First-principles data

tetragonal Si7Sn in I-42m, tetragonal by GGA-PBEsol => unit-cell volume 344.6 Å³, number of formula units Z 2
rhombohedral Ba2Rh3Sn in R-3m, rhombohedral by r²SCAN => volume of the conventional unit cell (hexagonal axes, 18 atoms) 397.3 Å³
rutile VO2 in P42/mnm by GGA-PBEsol => unit cell volume (6 atoms) 58.41 Å³
monoclinic Sc3N in C2/m, monoclinic by r²SCAN => unit cell volume (Z = 4) 296.8 Å³
hexagonal MgTiTe2 in P63/mmc, hexagonal by GGA-PBEsol => unit cell volume (8 atoms) 185.5 Å³
MgCd2Zn6 in C2/m by r²SCAN => conventional cell volume (18 atoms) 306.5 Å³
V4FeW3 in Im-3m by HSE => unit-cell volume 218.8 Å³, number of formula units Z 2
hexagonal Na3LiB4C4 in P-6m2, hexagonal by r²SCAN => cell volume (12 atoms) 109.3 Å³
GaB4As5 in C2 by r2SCAN+rVV10 => conventional cell volume (Z = 4) 605.2 Å³
tetragonal NbAu4 in I4/mmm, tetragonal by GGA-PBEsol => volume of the unit cell (Z = 2) 169.7 Å³
Mg2STe in P-4m2 by r²SCAN => unit cell volume 110.7 Å³, number of formula units Z 1, volume per atom 27.66 Å³
cubic ZrVNi4 in F-43m, cubic by r²SCAN => unit cell volume 308.4 Å³, number of atoms in the cell 24